Q: What does r2SCAN give for LaRhGa2Al4 (P4/mmm)?
A: The ρλ figure of merit along the worst transport axis is 23.5 ×10⁻¹⁶ Ω m².

Q: What does r2SCAN give for BaIn11Ga (C2/m)?
A: The ρλ figure of merit along the worst transport axis is 15.6 ×10⁻¹⁶ Ω m².

Q: What does r2SCAN give for Sc6Ag5Au (Cmmm)?
A: The ρλ figure of merit along the worst transport axis is 13.0 ×10⁻¹⁶ Ω m².

Q: What does r2SCAN give for NbV2C2 (R-3m)?
A: The ρλ figure of merit along the worst transport axis is 10.7 ×10⁻¹⁶ Ω m².